{"compound": "Zr3TaFe8", "space_group": "R3m", "method": "r²SCAN", "size of the spin moment per tantalum atom with spin-orbit interaction included [μB]": 0.71, "size of the spin moment per iron atom with spin-orbit interaction included [μB]": 2.47, "total spin magnetic moment with spin-orbit coupling [μB per formula unit]": 14.67}
{"compound": "BaVSi2O7", "space_group": "Cmcm", "system": "temperature: 300 K", "method": "r2SCAN+U", "lattice component of thermal conductivity (κl) [W m-1 K-1]": 6.4, "isotopically pure κph [W m-1 K-1]": 6.4, "lattice thermal conductivity at a crystallite size of 100 nm [W m-1 K-1]": 4.4, "thermal diffusivity α (lattice only) [mm²/s]": 3.0, "constant-volume heat capacity [MJ/(m³ K)]": 2.13, "heat-capacity-weighted anharmonic linewidth (% of frequency)": 1.6}
{"compound": "Cs2Te5", "space_group": "Cmcm", "method": "r2SCAN+rVV10", "atomic volume [Å³/atom]": 41.7}
{"compound": "ZrAu6Ga", "space_group": "C2/m", "method": "r²SCAN", "PDOS(EF) of zirconium 4d orbitals per eV per atom of Zr": 0.65, "PDOS(EF) of gold 5d orbitals per eV per atom of Au": 0.061, "PDOS(EF) of gallium 4s orbitals per eV per atom of Ga": 0.087, "PDOS(EF) of gallium 4p orbitals per eV per atom of Ga": 0.27}
{"compound": "Ta4C2SbP", "space_group": "P-6m2", "method": "r²SCAN", "number of 5p electrons per antimony atom in filled states": 3.5, "mean energy of the filled antimony 5p states measured from the Fermi level [eV]": -4.34, "number of 3p electrons per phosphorus atom in filled states": 3.7, "mean energy of the filled phosphorus 3p states measured from the Fermi level [eV]": -4.66}
{"compound": "Ni2Al2Se5", "space_group": "P-3m1", "method": "r2SCAN+rVV10", "hole effective mass mh* in the (001) plane [mₑ]": 0.84}
{"compound": "Ra4Ba2Hf5TiO18", "space_group": "Amm2", "method": "r²SCAN", "formation energy from the elements [eV per atom]": -3.55}
{"compound": "TlMg3PdV3O12", "space_group": "C2/c", "system": "temperature: 300", "method": "Boltzmann equation in PET-MAD, on a structure that the potential relaxed and DFT didn't", "off-diagonal fraction κOD/κL at room temperature (phonon Boltzmann transport, MLFF) [%]": 23.37, "fractional four-phonon scattering rate Γ4/Γ_tot of heat-carrying phonons at room temperature from the Boltzmann transport equation (BTE) using an ML interatomic potential [%]": 6.7, "cutoff MFP giving half of the total lattice thermal conductivity at room temperature by the BTE with a machine-learned force field [nm]": 10.5, "a-axis lattice thermal conductivity at room temperature (BTE, machine-learned potential) [W m-1 K-1]": 2.19, "lattice contribution to the thermal conductivity along b at room temperature (Boltzmann transport, ML interatomic potential) [W m-1 K-1]": 2.31, "lattice contribution to the c-axis thermal conductivity at room temperature from Boltzmann transport theory with a machine learning potential (MLP) [W m-1 K-1]": 2.56}
{"compound": "Hf2N", "space_group": "Pnnm", "method": "r²SCAN", "G [GPa]": 119, "modulus of elasticity [GPa]": 298}
{"compound": "Co5Ni", "space_group": "P4/mmm", "method": "AM05", "total magnetic moment per atom [Bohr magnetons per atom]": 1.43}
{"compound": "Ti2N on diamond(111)", "method": "r2SCAN with HSE06 band edges", "remark": "this method failed its lab check", "n-SBH [eV]": 4.13, "p-SBH [eV]": 1.17}
{"compound": "Cs2Cr2USe6", "space_group": "C2/m", "method": "r2SCAN+rVV10", "conduction-band density-of-states effective mass [mₑ]": 2.8, "effective DOS Nc (T = 300 K) [cm⁻³]": 1.2e+20, "energy separation to the next conduction band of the same spin [eV]": 0.17, "hole effective mass mp* [mₑ]": 6.0, "hole DOS effective mass [mₑ]": 5.2, "effective density of states for holes at room temperature [cm⁻³]": 3e+20}
{"compound": "VPt4Se8Te2", "space_group": "P3m1", "method": "rVV10", "lowest zone-center optical phonon frequency (negative if imaginary) [1/cm]": 17.44}
{"compound": "a-Al2O3", "system": "rhenium-on-aluminum substitution, ⟨…⟩ over sites", "method": "HSE", "remark": "this method missed its lab check; a learned potential made the glass", "vertical level position in the gap measured from EV, charge change +3 to +2 [eV]": 2.17, "vertical CTL (+3 → +2) depth from the CBM [eV]": 3.29, "vertical level position in the gap measured from EV, charge change +2 to +1 [eV]": 3.29, "vertical CTL (+2 → +1) depth from the CBM [eV]": 2.17, "vertical level position in the gap measured from EV, charge change +1 to +2 [eV]": 0.32, "vertical CTL (+1 → +2) depth from the CBM [eV]": 5.14}
{"compound": "AgInHfS3", "space_group": "Cmcm", "system": "(010) surface, thickness t = 22.5 Å", "method": "HSE", "calculated Eg (direct) [eV]": 1.046}
{"compound": "Zn2Co3O8", "space_group": "P6_3mc", "method": "r2SCAN+U", "maximum spin moment within an atomic sphere [μB]": 0.82, "energy by which the best altermagnetic configuration is favored over the best non-altermagnetic one [meV per magnetic atom]": -2.1}